Computed values

formula & symmetry & theory & remark & result \\
\hline
Pd3TlInSe2 & R-3m & r2SCAN & - & volume of the conventional unit cell (hexagonal axes, Z = 3) 431.1 Å³; volume per atom 20.53 Å³ \\
Hf2AgCu & P4mm & r2SCAN & - & conventional cell volume 72.05 Å³; number of atoms in the cell 4 \\
MgSeCl6 & R-3 & r2SCAN+rVV10 & - & unit cell volume (hexagonal axes) 541.2 Å³; number of atoms in the cell 24; volume per atom 22.55 Å³ \\
Ge1 Sn1 Te2 & Pmn21, orthorhombic & r2SCAN+rVV10 & - & cell volume 242.3 Å³; number of atoms in the cell 8 \\
lutetium bismuth oxide LuBiO3 & P3m1, trigonal & r2SCAN & - & unit-cell volume 70.40 Å³; number of atoms in the cell 5; volume per atom 14.08 Å³ \\
magnesium tin zinc oxide Mg2SnZnO4 & Cmmm, orthorhombic & r2SCAN & - & volume of the conventional unit cell (16 atoms) 182.4 Å³ \\
As1 Cd1 P1 Sn1 & I212121, orthorhombic & LDA & - & volume of the conventional unit cell (16 atoms) 412.5 Å³ \\
RuIrSi4 & R-3m & PET-OMat-S (machine-learned potential) & doubtful: it relaxed to a cell whose proportions differ from the given one's by over 8% & unit-cell volume (hexagonal axes) 279.7 Å³; number of formula units Z 3 \\
CaLa2S2F4 & I4/mmm & r2SCAN & - & unit cell volume 310.5 Å³; number of atoms in the cell 18 \\
C1 Si13 & Imm2, orthorhombic & PBEsol & - & unit cell volume 514.9 Å³; number of atoms in the cell 28 \\
Hg4 Pb1 S4 Se1 & R3m, rhombohedral & PET-OMAD-S (machine-learned potential) & - & unit cell volume (hexagonal axes, 30 atoms) 823.6 Å³ \\
Ba3 Ir1 Na1 O9 Ru1 & P63mc, hexagonal & r2SCAN & - & unit cell volume 434.4 Å³; number of formula units Z 2; volume per atom 14.48 Å³ \\
C12H14Cl2N2Pd & P-1, triclinic & r2SCAN+rVV10 & - & unit-cell volume 636.7 Å³; number of formula units Z 2; volume per atom 10.27 Å³ \\
CdCr2O5 & C2/c & PBE & - & unit cell volume (Z = 4) 385.0 Å³ \\
BaH2GeO4 & I-42d & r2SCAN & - & cell volume (Z = 4) 406.2 Å³; volume per atom 12.69 Å³ \\
InAl2Ga3N6 & Cm & PBE+D3(BJ) & - & unit cell volume (Z = 2) 285.3 Å³ \\
F1 Sc1 Se1 & Pmmn, orthorhombic & r2SCAN+D3(BJ) & - & unit-cell volume 122.0 Å³; number of formula units Z 2 \\
MgTi3Co4 intermetallic & R-3m, rhombohedral & r2SCAN & doubtful & unit-cell volume (hexagonal axes, Z = 3) 317.3 Å³ \\
rock-salt BaTe & Fm-3m, cubic & PBE & - & cell volume 355.2 Å³; number of formula units Z 4 \\
ZrInZn2 & I-4m2 & MACE-MPA-0 (machine-learned potential) & - & unit cell volume 154.8 Å³; number of atoms in the cell 8; volume per atom 19.34 Å³ \\
thenardite (Na2SO4) & Fddd & r2SCAN+rVV10 & - & cell volume V (56 atoms) 685.4 Å³ \\
Pt2FePd5 intermetallic & I4/mmm, tetragonal & EAM (force field) & - & volume of the unit cell 227.6 Å³; number of formula units Z 2 \\
SrC4H4O6·H2O & P21, monoclinic & r2SCAN+rVV10 & - & cell volume V (Z = 2) 353.2 Å³; volume per atom 9.810 Å³ \\
ScCuBe4 intermetallic & F-43m, cubic & r2SCAN & - & conventional cell volume (24 atoms) 263.5 Å³; volume per atom 10.98 Å³ \\
Ge2 Si2 Ta1 W1 & Amm2, orthorhombic & PBEsol & - & volume of the unit cell 175.4 Å³; number of atoms in the cell 12 \\
barium iridium boride Ba7Ir12B12 & R-3m, rhombohedral & r2SCAN & - & cell volume (hexagonal axes, Z = 3) 1707 Å³ \\
potassium silver gold telluride K2AgAuTe2 & C2/m, monoclinic & r2SCAN & - & unit cell volume 418.7 Å³; number of formula units Z 2; volume per atom 34.89 Å³ \\
MgB2O4 & Pbcn & r2SCAN & - & unit cell volume 271.9 Å³; number of formula units Z 4 \\
mercury calcium germanide Hg2CaGe & Fm-3m, cubic & HSEsol & - & volume of the unit cell 358.8 Å³; number of formula units Z 4; volume per atom 22.43 Å³ \\
ZrTe & P4/nmm & PET-OMAD-S (machine-learned potential) & doubtful: it relaxed to a cell whose proportions differ from the given one's by over 8% & unit-cell volume 103.0 Å³; number of atoms in the cell 4; volume per atom 25.76 Å³ \\
As1 B4 N3 & P3m1, trigonal & GFN1-xTB (tight binding) & - & unit-cell volume 61.96 Å³; number of formula units Z 1 \\
Ga2 Ge1 Te2 & P3m1, trigonal & r2SCAN+rVV10 & - & volume of the conventional unit cell (10 atoms) 287.8 Å³ \\